Crystal  Symmetry  Case  Theory  Remark  Result
GeSc2Te4  I-4  on the lattice of GeIn2Te4  M06-2X  -  computed band gap 2.63 eV
β-NaFeO2-type ZnGeN$_2$  -  point defect $\mathrm{V_{Ge}}$, in equilibrium with the host's decomposition products  r2SCAN with HSE06 band edges  further charges may be stable  formation energy with Fermi level in mid gap 6.94 eV
BaMoO$_3$ (110) on Ru (10$\bar{1}$0), lattice match 3  -  -  r2SCAN+rVV10  -  work of separation 2.01 J/m²; shortest distance across 1.95 Å; contact potential -1.40 eV
ordered W$_{0.5}$Mo$_{0.5}$Se$_2$  P$\bar{6}$m2  point defect $\mathrm{V_{W}}$  r2SCAN+rVV10 with HSE06 band edges  -  zero phonon line (electron capture at charge 0) 0.84 eV; relaxation energy (electron capture at charge 0) 0.06 eV; emission peak if radiative (electron capture at charge 0) 0.78 eV; emission width at 300 K (electron capture at charge 0) 0.14 eV
ZnNbF6  P-1  -  r2SCAN shifted to the HSE06 gap  -  computed onset above band gap 0.15 eV; onset of direct absorption at 10 per μm 7.78 eV; direct absorption at 589 nm 0.00 per μm; efficiency of an ideal solar cell 0.5 μm thick by direct absorption 6.1 %
Li3YPu2Te6  C2/m  -  r2SCAN+rVV10 shifted to the HSE06 gap  -  computed onset above band gap 0.31 eV; onset of direct absorption at 10 per μm 2.58 eV; direct absorption at 589 nm 4.3 per μm; efficiency of an ideal solar cell 0.5 μm thick by direct absorption 21.1 %
ZrTa$_3$C$_4$  I4/mmm  -  r2SCAN  -  wavelength (dip in reflectance) 460 nm; reflectance (dip in reflectance) 25 %
K$_5$HF$_4$  R$\bar{3}$m  -  HSE06  -  computed band gap 4.66 eV